Calculated properties

r2SCAN+rVV10 gives orthorhombic Rb2ZrO3 (Cmcm, No. 63) a net magnetic moment of 0.00 μB/formula unit. r2SCAN gives hexagonal Hf3Pd2CuAl3 (P-62m, No. 189) a magnetic moment of 0.00 μB per formula unit. r2SCAN predicts that monoclinic Cs2As4O7 (C2, No. 5) has a total magnetic moment of 0.00 μB/formula unit. r2SCAN+U gives zinc-blende CuCl (F-43m) a magnetic moment per formula unit of 0.00 μB. r2SCAN+rVV10 gives monoclinic WOSe3 (C2/c, No. 15) a total spin moment per formula unit of 0.00 μB. r2SCAN gives tetragonal Ta2Ni5Pd (P4/mmm, No. 123) a magnetic moment per formula unit of 0.00 μB. r2SCAN gives orthorhombic InZr3N5 (Pbam, No. 55) a magnetic moment of 0.00 μB/formula unit. r2SCAN+rVV10 predicts that orthorhombic In4TeSe5 (Imma, No. 74) has a net magnetic moment of 0.00 μB/formula unit. r2SCAN predicts that triclinic MgAl2SnO6 (P1, No. 1) has a net magnetisation of 0.00 μB per formula unit. r2SCAN+rVV10 predicts that monoclinic PbGa2NpBr8 (P2/m, No. 10) has a total magnetization per formula unit of 0.00 μ_B. PBEsol predicts that HoFe2B2 (I4/mmm) has a magnetic moment of 5.09 μB/formula unit. r2SCAN gives Li2Ti3S6 (C2/m) a total spin moment per formula unit of 0.00 μB. HSE06+D3 gives tetragonal AgCuCdGeSe4 (I-4, No. 82) a total magnetic moment of 0.00 μB per formula unit. PBEsol predicts that orthorhombic NiGe3S4 (Pmmm, No. 47) has a net magnetisation of 0.12 μB per formula unit. r2SCAN+rVV10 gives tetragonal CdAlGeAs3 (P-4, No. 81) a net magnetic moment of 0.00 μB per formula unit. r2SCAN gives trigonal In2SiS (P3m1, No. 156) a net magnetisation of 0.00 μB per formula unit. r2SCAN predicts that tetragonal Ni2PtSb (P4/mmm, No. 123) has a net magnetisation of 0.00 μB per formula unit. PBEsol gives tetragonal LiSr2RuO6 (I4/m, No. 87) a total magnetic moment of 0.31 μB/formula unit. r2SCAN gives triclinic Tl4Zr3O12 (P-1, No. 2) a magnetic moment per formula unit of 0.00 μB. HSE06 gives orthorhombic Sr3CoNbO7 (Aea2, No. 41) a total magnetic moment of 0.00 μB per formula unit. revTPSS predicts that Mn5B6 (Cmmm) (remark: the magnetic order is undecided) has a total magnetic moment of 0.00 μB/formula unit. r2SCANh predicts that orthorhombic Li4Ba3Ti2N6 (Pnnm, No. 58) has a total spin moment per formula unit of 0.00 μB. r2SCAN+rVV10 predicts that orthorhombic BiZn2VO6 (Pnma, No. 62) has a magnetic moment of 0.00 μB per formula unit. r2SCAN predicts that hexagonal YRu3B2 (P6/mmm, No. 191) has a total magnetic moment of 0.00 μB/formula unit.